Computed values

With DFT-PBEsol, we obtain for monoclinic Hf4NbVC6 in C2/m a volume of the unit cell (Z = 2) of 274.3 Å³.

Calculations on cubic ZrOsCoGa in F-43m with optPBE-vdW yield a volume of the conventional unit cell of 243.2 Å³, a number of atoms in the cell of 16 and a volume per atom of 15.20 Å³.

Calculations on rhombohedral ScAl5N6 in R3 with PET-OMAD-S (machine-learned potential) yield a cell volume V (hexagonal axes, 36 atoms) of 395.7 Å³ and a volume per atom of 10.99 Å³.

Calculations on tetragonal FeB2O4 in I-4 with r2SCAN+U yield a cell volume V of 119.3 Å³ and a number of atoms in the cell of 14.

Calculations on tetragonal V5MnCo4 in P4/mmm with MACE-MPA-0 (machine-learned potential) (remark: doubtful: it relaxed to a cell whose proportions differ from the given one's by over 8%) yield a cell volume V (10 atoms) of 119.5 Å³ and a volume per atom of 11.95 Å³.

Calculations on tetragonal ordered Ta5Te0.5Se1.5 in P4mm with r2SCAN+rVV10 yield a volume of the conventional unit cell (14 atoms) of 270.6 Å³ and a volume per atom of 19.33 Å³.

With SevenNet-0+D3(BJ) (machine-learned potential), we obtain for RbInSbH in P3m1 a cell volume (Z = 1) of 119.9 Å³ and a volume per atom of 29.97 Å³.

With DFT-r2SCAN, we obtain for Zr2CdIn3 in Cmmm a volume of the conventional unit cell of 262.0 Å³, a number of atoms in the cell of 12 and a volume per atom of 21.83 Å³.

With DFT-r2SCAN, we obtain for rhombohedral Nb2AuC in R-3m a conventional cell volume (hexagonal axes, Z = 3) of 180.4 Å³.

With DFT-PBEsol, we obtain for tetragonal Mn4HgSeTe4 in I-4 (remark: not the ground state) a unit cell volume of 594.8 Å³ and a number of atoms in the cell of 20.

With r2SCAN+rVV10, we obtain for Cs3OBr in P63/mmc a unit cell volume (Z = 2) of 359.5 Å³ and a volume per atom of 35.95 Å³.

With optB86b-vdW, we obtain for rhombohedral SiAs2Te4 in R-3m a cell volume (hexagonal axes) of 562.8 Å³, a number of formula units Z of 3 and a volume per atom of 26.80 Å³.